Calculated properties

When a Nb3Si2 (110)/Sb2S3 (100) stack is calculated with r²SCAN+rVV10, the minimum interfacial distance is 2.10 angstrom and the interface dipole potential is -0.12 eV.

When Gd on Cu's site in CuAlS2 (P-4m2) is calculated with r²SCAN with HSE06 band edges (remark: further charges may be stable; 4f levels left out), the (0/2+) transition level above the valence band is 1.62 eV, the (0/2+) transition level below the conduction band is 1.13 eV, the (2−/0) transition level above the valence band is 2.63 eV and the (2−/0) transition level below the conduction band is 0.13 eV.

When Co1 Mn1 Si2 Y1 (#119) is calculated with r2SCAN meta-GGA (remark: the magnetic order is undecided), the maximum local magnetic moment is 2.99 μB, the spontaneous magnetization is 0.53 T, the unsigned degree of spin polarisation at EF is 68 % and the min(E_non-FM) − EFM is 3 meV per magnetic atom.

We ran r²SCAN+U on Ba1 Co4 Ho1 O7 (#36) and found that its electric field gradient (EFG) Vzz at barium nuclei is -12.3 ×10²¹ V/m², its Ba quadrupolar asymmetry parameter ηQ is 0.59, its modulus of the barium nuclear quadrupole coupling e²Qq/h is 70.3 MHz and its frequency of the uppermost Ba NQR line is 37.2 MHz.

We ran HSE06 hybrid DFT on B1 Mg3 N3 (#123) and found that its lowest optical phonon frequency at Γ (imaginary shown as negative) is 151.6 cm⁻¹.

When ordered CaGa1.5Al2.5 (#72) is calculated with r2SCAN meta-GGA, the ⟨V_Bader⟩(Ca) is 14.9 Å³, the ⟨V_Bader⟩(Ga) is 30.6 Å³ and the ⟨V_Bader⟩(Al) is 16.2 Å³.

We ran r2SCAN meta-GGA on Al4 Be1 Sc5 (#123) and found that its number of 3d electrons per scandium atom in filled states is 1.9, its occupied Sc 3d band centre relative to EF is -1.71 eV, its number of 3p electrons per aluminum atom in filled states is 2.4 and its occupied Al 3p band centre relative to EF is -2.57 eV.

We ran r2SCAN meta-GGA on MgMn6Sn6 (P6/mmm) and found that its Fermi-level DOS projected onto Mn 3d orbitals (per eV per Mn atom) is 0.51, its Fermi-level DOS projected onto Sn 5s orbitals (per eV per Sn atom) is 0.040 and its Fermi-level DOS projected onto Sn 5p orbitals (per eV per Sn atom) is 0.24.